Computed values

Calculations on the Cs$_3$CoCl$_5$ (100) surface (I4/mcm) (outermost layer Cs, subsurface 2 Cl) with r²SCAN+U+rVV10 yield a μ$_{loc}$ (topmost Co atoms) of 2.57 μ_B.

With r2SCAN, we obtain for V$_2$RhPd$_2$ (I4/mmm) a shear modulus of 86.7 GPa, a Young's modulus (Y) of 226 GPa, a Poisson's ratio σ of 0.31, a density of 9.89 g cm⁻³, a bulk modulus under hydrostatic loading of 194 GPa and a universal elastic anisotropy index of 0.97.

With r2SCAN, we obtain for Ti2GaSn (I-4m2) a lowest zone-centre optic mode frequency (negative when imaginary) of 131.0 1/cm, a 300 K lattice-scattering resistivity in the basal plane of 30.64 uOhm cm, a c-axis resistivity due to electron-phonon scattering at 300 K of 27.32 uOhm cm, an electron-phonon coupling parameter of 0.326 and an electronic mean free path ℓ at 300 K of 5.328 nm.

Calculations on Cs$_2$RbAs$_2$Cl$_9$ (P$\bar{3}$m1) with HSE06 yield a theoretical band gap of 3.16 eV.

Calculations on SrCaPd2CuGe3 (P1) (+2% uniaxial strain along [001]) with r2SCAN yield an atomic volume of 20.2 Å3/atom.

With r2SCAN, we obtain for beta-La$_2$WO$_6$ (P2$_1$2$_1$2$_1$) an O rms displacement from equilibrium along a, ⟨u_a²⟩^(1/2), at 298 K of 0.093 angstrom, a r.m.s. amplitude of vibration of oxygen parallel to the b axis at 298 K of 0.107 angstrom and an rms displacement of O along c at 298 K of 0.090 angstrom.

Calculations on Sc$_3$GaO (Cmcm) with r2SCAN yield a F$_{vib}$ including zero-point energy at 50 K of 43 meV atom⁻¹, a F$_{vib}$ including zero-point energy at 100 K of 41 meV atom⁻¹, a F$_{vib}$ including zero-point energy at 200 K of 29 meV atom⁻¹, a F$_{vib}$ including zero-point energy at 298 K of 7 meV atom⁻¹, a F$_{vib}$ including zero-point energy at 600 K of -102 meV atom⁻¹ and a F$_{vib}$ including zero-point energy at 1000 K of -305 meV atom⁻¹.

With PBEsol, we obtain for double perovskite La$_2$FeCoO$_6$ (R$\bar{3}$) (-0.75% axial strain in the [0001] direction) an atomic volume of 11.1 Å3/atom.

With r²SCAN+rVV10, we obtain for the (001) surface of RbReO4 (Pnma) an E$_{surf}$ of 0.24 J/m².

Calculations on the (110) surface of Mg2TaPt3 (P4/mmm) (8.1 Å film) with HSE06 yield a near-Fermi-level density of states (DOS, window half-width ≈ 0.2 eV) of 0.461 states/eV per atom.

With HSE06, we obtain for RbIrNbO$_6$ (Cm) a theoretical direct gap E$_g$^dir of 1.47 eV.

Calculations on NbNiGa (F$\bar{4}$3m) with r2SCAN (remark: signs depend on the cell's orientation) yield an e$_{14}$ of 0.12 C/m².

Calculations on SrZn$_3$Al$_4$ (P4/mmm) with r2SCAN yield a C$_{11}$ of 124 GPa, a C$_{12}$ of 27.4 GPa, a C$_{13}$ of 45.0 GPa, a C$_{33}$ of 125 GPa, a C$_{44}$ of 53.5 GPa and a C$_{66}$ of 38.1 GPa.

With r2SCAN, we obtain for Rb$_2$LiCuH$_4$ (Fddd) a V$_{zz}$(H) of 0.51 ×10²¹ V/m², a H-site field-gradient asymmetry parameter of 0.60, a magnitude of C$_Q$(H) of 0.035 MHz and a max. NQR freq. (H) of 0.032 MHz.

Calculations on Al$_8$Sn (I4/mmm) with SCAN+rVV10 yield an atomic volume of 17.3 Å3/atom.

With derived from r²SCAN and from AFQMC on cohesion (with the RPA's size correction), we obtain for post-perovskite Al$_2$O$_3$ an atomization energy per unit volume calculated with AFQMC of 0.752 eV/Å³.